Computed values

| Crystal | Space group | System | Theory | Remark | Result | lab value |
|---|---|---|---|---|---|---|
| samarium copper germanide (Sm3Cu4Ge4) | Immm | - | DFT-r2SCAN | 4f levels left out | theoretical band gap 0.00 eV | - |
| Sc6Sn2N | Fm-3m | - | DFT-r2SCAN | - | net magnetic moment 0.49 μB per atom | - |
| barium oxide (BaO) | P6_3/mmc | n-type carriers | HSE06 + spin-orbit coupling | - | highest power factor over relaxation time (with a coefficient of at least 100 microvolt per K, 300 K) 2.8 ×10¹⁰ W/(m K² s); highest power factor over relaxation time (with a coefficient of at least 100 microvolt per K, 600 K) 21 ×10¹⁰ W/(m K² s); highest power factor over relaxation time (with a coefficient of at least 100 microvolt per K, 900 K) 47 ×10¹⁰ W/(m K² s) | - |
| Cs3Tb2TmS6 | C2/m | - | r2SCAN+rVV10 shifted to the HSE06 gap | - | refractive index at long wavelengths 2.18; electronic permittivity 4.75; refractive index at 589 nm 2.28; birefringence at long wavelengths 0.055; birefringence at 589 nm 0.070; Abbe number 15 | - |
| cobalt aluminum silicide (Co2AlSi) | Fm-3m | - | DFT-PBEsol | - | lowest optical phonon at the zone centre (negative if imaginary) 237.9 cm⁻¹ | - |
| tetragonal YNbO4 | I41/a | O vacancy | r2SCAN with HSE06 band edges | further charges may be stable | zero phonon line (hole capture at charge +1) 3.24 eV; relaxation energy (hole capture at charge +1) 1.21 eV; mean phonon energy (hole capture at charge +1) 52 meV; lower bound on the Huang Rhys factor (hole capture at charge +1) 23.3; classical barrier to nonradiative capture (hole capture at charge +1) 0.84 eV; emission peak if radiative (hole capture at charge +1) 2.02 eV | - |
| Hf-Zr-Pd compound HfZr3Pd2 | P4mm | - | DFT-r2SCAN | - | elastic constant (C11) 216 GPa; elastic constant (C12) 87.6 GPa; elastic constant (C13) 110 GPa; elastic constant (C33) 158 GPa; elastic constant (C44) 65.4 GPa; elastic constant (C66) 49.5 GPa | - |
| nickel palladium oxide (NiPd3O6) | Cmmm | - | r2SCAN+U | - | bulk over shear modulus 3.15; longitudinal sound speed 6.34 km/s; transverse sound speed 3.00 km/s; mean sound speed 3.37 km/s; Debye temperature 452 K; minimum lattice thermal conductivity 1.4 W/(m K) | - |
| Tl2SeS4 | C2/m | - | r2SCAN+rVV10 shifted to the HSE06 gap | - | refractive index at 589 nm (nearly perpendicular to the bc plane) 3.26; refractive index at 589 nm (along b) 4.81; refractive index at 589 nm (at 7° from c) 5.30 | - |
| CsMoF5 | C2/c | - | r2SCAN+U shifted to the HSE06 gap | - | refractive index at 589 nm (along c) 1.53; refractive index at 589 nm (along b) 1.59; refractive index at 589 nm (along a) 1.59 | - |
| Si(001)/SiO2 interface with roughness and interstitial Cl | - | 1.69×10¹⁴ cm⁻² | DFT-r2SCAN | another sort of site lies lower; energies inside the insulator are largely the cost of charging the slab; a lone dopant may differ; an idealized interface; this method failed its lab check | energy relative to the main interface site (as an interstitial, in the interior of Si) 2.52 eV; energy relative to the main interface site (as an interstitial, in the interface) 0.00 eV; energy relative to the main interface site (in place of O, in the interface) -0.55 eV; energy relative to the main interface site (as an interstitial, in the interior of SiO2) 1.09 eV; energy relative to the main interface site (in place of O, in the interior of SiO2) 0.68 eV | - |
| scandium copper selenide (ScCuSe2) | P-3m1 | - | MACE-MPA-0+D3(BJ) (machine-learned potential) | - | shear modulus (Hill average) 21.56 GPa; Young's modulus (Hill average) 59.60 GPa; elastic constant C11 126.8 GPa; elastic constant C12 61.48 GPa; elastic constant C13 57.07 GPa; elastic constant C33 159.1 GPa | - |
| TaNb2Si6 | C222 | - | DFT-PBEsol | - | formation energy -0.64 eV per atom | - |
| barium calcium aluminum arsenide (Ba2CaAl2As4) | C2/m | Ba-on-Ca antisite defect (Ba(Ca)), growth conditions most conducive to defect formation | r2SCAN+rVV10 with HSE06 band edges | - | formation energy with Fermi level at valence band top (charge 0) 0.96 eV | - |
| barium cerium plutonium oxide (Ba3CePu2O9) | P-3m1 | - | r2SCAN+U | - | energy above hull 43 meV/atom; density 7.56 g/cm³ | - |
| RbP2IO8 | C2/m | - | DFT-HSE06 | - | theoretical band gap 3.70 eV | - |
| cadmium mercury telluride (CdHg2Te3) | P-3m1 | - | MACE-MPA-0 (machine-learned potential) | - | lowest optical phonon at the zone centre (negative if imaginary) -39.41 cm⁻¹ | - |
| cesium potassium neptunium oxide (Cs2KNp3O12) | R-3m | - | DFT-r2SCAN | - | electrons per atom (filled shells, Cs 5p) 5.9; band centre from the valence band top (filled shells, Cs 5p) -6.52 eV; electrons per atom (filled shells, K 3p) 6.0; band centre from the valence band top (filled shells, K 3p) -11.81 eV; electrons per atom (filled shells, Np 6d) 1.7; band centre from the valence band top (filled shells, Np 6d) -3.48 eV | - |
| holmium platinum silicide (HoPtSi) | Pnma | - | DFT-r2SCAN | - | interband ε2 (0.5 eV) 37; interband ε2 (0.75 eV) 24; interband ε2 (1 eV) 18; interband ε2 (1.25 eV) 17; interband ε2 (1.5 eV) 20; interband ε2 (2 eV) 14 | - |
| forsterite (Mg2SiO4) | Pnma | - | GW (G0W0 from r2SCAN) | - | theoretical least direct gap 8.39 eV; quasiparticle weight at valence top 0.81; quasiparticle weight at conduction bottom 0.87 | band gap = 8.8 eV (forsterite, olivine, approximate) |
| V-Pd compound V2Pd | P4/nmm | at 2 GPa | CHGNet 0.3.0 (machine-learned potential) | - | lowest optical phonon at the zone centre (negative if imaginary) 81.35 cm⁻¹ | - |
| potassium sodium thorium oxide (K3NaTh2O6) | C2/c | - | DFT-r2SCAN | without LO-TO splitting | highest zone-center phonon frequency 558 cm⁻¹ | - |
| neptunium selenide (Np3Se5) | Pnma | - | DFT-r2SCAN | - | effective density of valence states at 300 K 6.9e+19 per cm³; distance to the next valence band of its spin 0.00 eV; distance to the valence top of the other spin 0.52 eV | - |
| lanthanum europium gallium oxide (LaEuGa3O7) | Cmm2 | - | DFT-r2SCAN | - | electrons per atom (filled shells, Eu 4f) 6.8; band centre from the Fermi level (filled shells, Eu 4f) -0.15 eV; electrons per atom (filled shells, Ga 4s) 0.5; band centre from the Fermi level (filled shells, Ga 4s) -9.16 eV; electrons per atom (filled shells, Ga 4p) 0.8; band centre from the Fermi level (filled shells, Ga 4p) -7.03 eV | - |
| Ca-Nb-Al compound CaNbAl11 | C2/m | - | DFT-r2SCAN | - | volume 17.7 Å³ per atom | - |
| chalcopyrite CdSnP2 | I-42d | - | r2SCAN + spin-orbit coupling | The undoped crystal's own electrons and holes change the coefficient by 10 μV/K or more up to 10¹⁸ per cm³ at 900 K, and the second set's often at heavier doping and lower temperature too. Those values hang on the gap, and on giving electrons and holes the same relaxation time. r2SCAN usually makes a gap too narrow. HSE06 gives these bands a gap of 1.24 eV | undoped Seebeck coefficient (600 K) -461 μV/K; undoped Seebeck coefficient (900 K) -288 μV/K | - |
| β-AlF3 | - | substitutional Mg impurity at the Al site (Mg(Al)), site at 0 0 0, multiplicity 4, Wyckoff letter a | r2SCAN with HSE06 band edges | further charges may be stable | emission width at 300 K (electron capture at charge 0) 0.94 eV | - |
| Li2Rh3Al5 | I4/m | - | DFT-PBEsol | - | shear modulus 74 GPa; Young's modulus 190 GPa | - |
| langasite-type Ba3Ga3TaSi2O14 | - | - | DFT-r2SCAN | - | bulk modulus 101 GPa | - |
| BiAsS3 | P212121 | - | r2SCAN+rVV10 | - | theoretical band gap 1.58 eV | - |
| lanthanum magnesium niobium oxide (La2MgNbO6) | P2_1/c | - | DFT-r2SCAN | - | elastic constant (C46) 0.4 GPa | - |
| Ho-Fe-Sn compound HoFe6Sn6 | Immm | - | DFT-r2SCAN | - | resistivity times mean free path along worst axis 48.4 ×10⁻¹⁶ Ω m² | - |